First-principles data

We ran r2SCAN, from the elastic constants on BePdF4 [I-4] and found that its polycrystalline longitudinal sound velocity is 3.92 km/s, its shear-wave speed in the polycrystal is 2.37 km/s and its elastic Debye temperature is 313 K.